Formula  Symmetry  Functional  Remark  Result
BaCdMn2O6  P-6m2  PET-OMat-S (machine-learned potential)  -  volume of the conventional unit cell 134.0 Å³; number of atoms in the cell 10
AlSb  -  PET-OMat-S (machine-learned potential)  -  cell volume (Z = 4) 241.8 Å³; volume per atom 30.23 Å³
TiNi₂  Cmcm, #63  HISS  doubtful  cell volume V (Z = 4) 143.7 Å³
Ag₂Mg₂CdSe₄  R-3m, #166  r2SCAN+rVV10  -  cell volume (hexagonal axes, Z = 3) 569.4 Å³
Ag₂InBSe₄  I-4, #82  r²SCAN  -  volume of the conventional unit cell 375.7 Å³; number of formula units Z 2; volume per atom 23.48 Å³
Li₂SrCrO₄  I-42m, #121  SevenNet-l3i5 (machine-learned potential)  -  unit cell volume (Z = 2) 194.6 Å³; volume per atom 12.17 Å³
CdIr₂O₆  P-31m, #162  r²SCAN  -  unit cell volume 110.6 Å³; number of formula units Z 1
TaNb₃C₂N₂  Pmm2, #25  BLYP  -  cell volume V 93.82 Å³; number of formula units Z 1
Mo₂IrSi₃  P4/mmm, #123  PET-OMat-S (machine-learned potential)  -  conventional cell volume (6 atoms) 82.81 Å³
Li₂CdGeS₄  Pmn2₁, #31  HSE  -  unit cell volume 341.8 Å³; number of atoms in the cell 16
AlInSe₄  C2/m, #12  PET-OMat-S+D3(BJ) (machine-learned potential)  -  volume of the conventional unit cell 572.8 Å³; number of formula units Z 4
TaGaOCl₄  C2, #5  rVV10  -  volume of the conventional unit cell 323.5 Å³; number of atoms in the cell 14